{"compound": "monoclinic BiHfSe", "space_group": "C2/m, #12", "method": "r2SCAN+rVV10", "distance to the convex hull [meV per atom]": 82, "cohesive energy (E_coh) [eV atom⁻¹]": 4.81, "density of states at the Fermi energy [per eV per atom]": 0.26, "γ_band [mJ/(mol K²)]": 1.83, "theoretical density [g/cc]": 9.98, "ΔHf (incl. SOC) [eV atom⁻¹]": -0.826}
{"compound": "orthorhombic WIrPt", "space_group": "Imm2, #44", "method": "DFT (r2SCAN)", "distance to the convex hull [meV per atom]": 62, "cohesive energy (E_coh) [eV atom⁻¹]": 7.22, "density of states at the Fermi energy [per eV per atom]": 0.52, "γ_band [mJ/(mol K²)]": 3.69, "theoretical density [g/cc]": 21.15, "ΔHf (incl. SOC) [eV atom⁻¹]": -0.275}
{"compound": "hexagonal HfZr2", "space_group": "P-62m, #189", "method": "DFT (r2SCAN)", "distance to the convex hull [meV per atom]": 41, "cohesive energy (E_coh) [eV atom⁻¹]": 5.90, "density of states at the Fermi energy [per eV per atom]": 0.72, "γ_band [mJ/(mol K²)]": 5.13, "theoretical density [g/cc]": 8.64, "ΔHf (incl. SOC) [eV atom⁻¹]": 0.009}
{"compound": "monoclinic Sr3Mg7Au4", "space_group": "C2/m, #12", "method": "DFT (r2SCAN)", "distance to the convex hull [meV per atom]": 29, "cohesive energy (E_coh) [eV atom⁻¹]": 2.74, "density of states at the Fermi energy [per eV per atom]": 0.53, "γ_band [mJ/(mol K²)]": 17.4, "theoretical density [g/cc]": 5.92, "ΔHf (incl. SOC) [eV atom⁻¹]": -0.532}
{"compound": "hexagonal Zr3Ti2Al3", "space_group": "P63/mcm, #193", "method": "DFT (r2SCAN)", "distance to the convex hull [meV per atom]": 30, "cohesive energy (E_coh) [eV atom⁻¹]": 5.06, "density of states at the Fermi energy [per eV per atom]": 0.97, "γ_band [mJ/(mol K²)]": 18.32, "theoretical density [g/cc]": 4.86}
{"compound": "orthorhombic Sc2MnSi", "space_group": "Amm2, #38", "method": "DFT (r2SCAN)", "distance to the convex hull [meV per atom]": 96, "cohesive energy (E_coh) [eV atom⁻¹]": 4.47, "density of states at the Fermi energy [per eV per atom]": 0.61, "γ_band [mJ/(mol K²)]": 5.72, "theoretical density [g/cc]": 3.82}
{"compound": "rhombohedral Rh3PtZn4", "space_group": "R-3m, #166", "method": "DFT (r2SCAN)", "distance to the convex hull [meV per atom]": 0.0, "cohesive energy (E_coh) [eV atom⁻¹]": 4.00, "density of states at the Fermi energy [per eV per atom]": 0.37, "γ_band [mJ/(mol K²)]": 7.04, "theoretical density [g/cc]": 11.8, "ΔHf (incl. SOC) [eV atom⁻¹]": -0.504}
{"compound": "In5Ga2Bi5", "space_group": "C2/m", "method": "r2SCAN+rVV10", "distance to the convex hull [meV per atom]": 122, "cohesive energy (E_coh) [eV atom⁻¹]": 2.58, "density of states at the Fermi energy [per eV per atom]": 0.42, "γ_band [mJ/(mol K²)]": 11.8, "theoretical density [g/cc]": 8.53, "ΔHf (incl. SOC) [eV atom⁻¹]": 0.088}
{"compound": "triclinic SrAg2BiF8", "space_group": "P-1, #2", "method": "DFT (r2SCAN)", "distance to the convex hull [meV per atom]": 37, "cohesive energy (E_coh) [eV atom⁻¹]": 3.84, "density of states at the Fermi energy [per eV per atom]": 0.52, "γ_band [mJ/(mol K²)]": 14.8, "theoretical density [g/cc]": 6.10, "ΔHf (incl. SOC) [eV atom⁻¹]": -2.381}
{"compound": "rhombohedral Rb2ScNp3O12", "space_group": "R-3m, #166", "method": "DFT (r2SCAN)", "distance to the convex hull [meV per atom]": 53, "cohesive energy (E_coh) [eV atom⁻¹]": 5.84, "density of states at the Fermi energy [per eV per atom]": 0.58, "γ_band [mJ/(mol K²)]": 24.5, "theoretical density [g/cc]": 5.81, "ΔHf (incl. SOC) [eV atom⁻¹]": -2.969}
{"compound": "rhombohedral SrFe3Cl12", "space_group": "R3c, #161", "method": "r2SCAN+U+rVV10", "distance to the convex hull [meV per atom]": 121, "density of states at the Fermi energy [per eV per atom]": 0.57, "γ_band [mJ/(mol K²)]": 21.6, "theoretical density [g/cc]": 2.22}
{"compound": "cubic YScRuRh", "space_group": "F-43m, #216", "method": "DFT (r2SCAN)", "distance to the convex hull [meV per atom]": 40, "cohesive energy (E_coh) [eV atom⁻¹]": 5.66, "density of states at the Fermi energy [per eV per atom]": 0.46, "γ_band [mJ/(mol K²)]": 4.32, "theoretical density [g/cc]": 7.80}